{"formula": "MoS2 on PtTe2", "xc": "r2SCAN+rVV10 with HSE06 band edges", "remark": "this method failed a lab check: barrier for holes", "hole barrier from the lower sheet into the upper [eV]": 1.61}
{"formula": "WSe2 on BiI3", "xc": "r2SCAN+rVV10 with HSE06 band edges", "remark": "this method failed a lab check: barrier for holes", "hole barrier from the lower sheet into the upper [eV]": -1.57}